Ag3MnS4 (No. 121)
functional: r²SCAN
shear modulus: 8.9 GPa
Young's modulus: 25.6 GPa
Poisson ratio: 0.43
density: 4.86 g/cm³
hydrostatic bulk modulus: 60.8 GPa
universal anisotropy index: 0.54

Sc2CoGe2 (No. 127)
functional: r²SCAN
shear modulus: 61 GPa
Young's modulus: 153 GPa

Hf3Al2N (No. 213)
functional: r²SCAN
shear modulus: 98.2 GPa
Young's modulus: 244 GPa
Poisson ratio: 0.24
density: 10.4 g/cm³
hydrostatic bulk modulus: 159 GPa
universal anisotropy index: 0.00

HfNi2Ga5 (No. 139)
functional: r²SCAN
shear modulus: 71.1 GPa
Young's modulus: 181 GPa
Poisson ratio: 0.27
density: 9.34 g/cm³
hydrostatic bulk modulus: 130 GPa
universal anisotropy index: 0.05

Ca10(O2)(PO4)6 (No. 147)
functional: r²SCAN
shear modulus: 49.5 GPa
Young's modulus: 127 GPa
Poisson ratio: 0.28
density: 3.22 g/cm³
hydrostatic bulk modulus: 94.4 GPa
universal anisotropy index: 0.06

Mg2Fe2O5 (No. 164)
functional: r²SCAN
shear modulus: 50 GPa
Young's modulus: 127 GPa

Fe2TaIn (Fm-3m)
functional: r²SCAN
shear modulus: 89.5 GPa
Young's modulus: 225 GPa
Poisson ratio: 0.25
density: 11.3 g/cm³
hydrostatic bulk modulus: 152 GPa
universal anisotropy index: 0.38

chalcopyrite MgSiP2
functional: r²SCAN
shear modulus: 38 GPa
Young's modulus: 98 GPa